Simulation summary

| Compound | Space group | System | Functional | Result |
|---|---|---|---|---|
| AgCuMnCl6 | P-31c | - | hybrid DFT (HSE06) | calculated band gap 0.1 eV |
| CaF2-type cobalt disilicide | - | Co 2p3/2 core level | hybrid DFT (HSE06) | binding energy from the Fermi level 776.42 eV |
| Sr$_2$Rh$_3$ZnSn$_4$ | P$\bar{4}$m2 | - | DFT (r2SCAN) | resistivity times mean free path along worst axis 27.6 ×10⁻¹⁶ Ω m² |
| Ag$_2$SnTeS$_2$ | Imm2 | nitrogen dopant on a sulfur site | r²SCAN+rVV10 with HSE06 band edges | unpaired electrons (charge 0) 1; unpaired electrons (charge -1) 0.00 |